Cu2GeLi (space group Fm-3m) by r2SCAN -> unit cell volume 198.6 Å³, number of atoms in the cell 16
O6Sr2TiZr (space group P4/mmm) by PET-OMAD-S+D3(BJ) (machine-learned potential) -> volume of the conventional unit cell 126.6 Å³, number of formula units Z 1
RbCuZnS2 (space group Cmme) by AM05 -> unit-cell volume (Z = 4) 463.3 Å³
strontium chloride (SrCl2) (space group R-3m) by PET-OMat-S+D3(BJ) (machine-learned potential) -> unit cell volume (hexagonal axes, Z = 6) 542.6 Å³, volume per atom 30.15 Å³
Ag2N5Ta6 (space group P-3m1) by LDA -> volume of the unit cell 154.2 Å³, number of atoms in the cell 13
Ba3Cs2O14P4 (space group P212121) by r2SCAN -> unit-cell volume 1635 Å³, number of atoms in the cell 92, volume per atom 17.77 Å³
wurtzite indium antimonide by PBE -> cell volume (4 atoms) 145.5 Å³
monoclinic RbH2PO4 (space group P21/m) by r2SCAN -> unit cell volume (16 atoms) 209.4 Å³, volume per atom 13.09 Å³
RuSi2 (space group Fm-3m) by PBE -> unit cell volume (12 atoms) 183.1 Å³, volume per atom 15.26 Å³
Pb2ZrTaO6 (space group P4/mmm) by optB88-vdW -> conventional cell volume 142.3 Å³, number of formula units Z 1, volume per atom 14.23 Å³
NiAs-type CuSn by PBE -> unit-cell volume 79.44 Å³, number of atoms in the cell 4
BeGeP2 (space group I-42d) by r2SCAN -> unit cell volume 280.2 Å³, number of formula units Z 4
BiGa2Pd8 (space group C2/m) by r2SCAN -> volume of the conventional unit cell (22 atoms) 348.9 Å³
tetragonal strontium hafnate by optB88-vdW -> cell volume (Z = 4) 274.8 Å³
MgPd3Au2 (space group P-3m1) by r²SCAN+rVV10 -> volume of the unit cell 94.78 Å³, number of atoms in the cell 6
silver copper sulfide (AgCuS) (space group Cmcm) by MS2 -> unit cell volume 212.5 Å³, number of atoms in the cell 12, volume per atom 17.71 Å³
CoIrMnNb (space group Pmmm) by r2SCAN -> unit-cell volume 58.04 Å³, number of atoms in the cell 4
Sc4ZnSb5 (space group I4/m) by r²SCAN+rVV10 -> volume of the unit cell (Z = 2) 499.8 Å³
MnTi4 (space group I4/m) by PBEsol -> unit-cell volume (Z = 2) 150.6 Å³
HgSTeZn (space group Cm) by vdW-DF-C09 -> unit-cell volume 436.1 Å³, number of atoms in the cell 16
F6Pb2RbTl (space group Amm2) by r2SCAN -> volume of the unit cell 413.4 Å³, number of formula units Z 2, volume per atom 20.67 Å³
CHfN2Nb3 (space group Imm2) by r²SCAN+SOC -> volume of the unit cell 174.9 Å³, number of atoms in the cell 14
zinc-blende mercury selenide by PBE -> unit cell volume 246.2 Å³, number of formula units Z 4, volume per atom 30.77 Å³
CoF6LiPd (space group Cmmm) by r2SCAN -> volume of the conventional unit cell (36 atoms) 416.2 Å³
InO7ScSi2 (space group C2) by SevenNet-l3i5 (machine-learned potential) -> unit-cell volume (Z = 2) 267.1 Å³, volume per atom 12.14 Å³
BiNa3S4 (space group I-42m) by HSE06 -> unit cell volume 478.9 Å³, number of atoms in the cell 16
Mg3Nb6O11 (space group P-3m1) by r2SCAN -> volume of the unit cell 236.6 Å³, number of atoms in the cell 20
Pt2As3P (space group R-3) by r2SCAN -> cell volume (hexagonal axes, 36 atoms) 629.3 Å³
MgZn2Te3 (space group Cmc21) by r2SCAN -> volume of the conventional unit cell (Z = 4) 726.2 Å³
Bi2SeTe2 (space group C2/m) by r²SCAN+D3(BJ) -> cell volume V 329.9 Å³, number of formula units Z 2
Ba2CaInTe5 (space group Cmc21) by r²SCAN+rVV10 -> volume of the unit cell (Z = 4) 1306 Å³
Na5Sr2Sb3 (space group I4/mmm) by r2SCAN -> conventional cell volume 594.6 Å³, number of atoms in the cell 20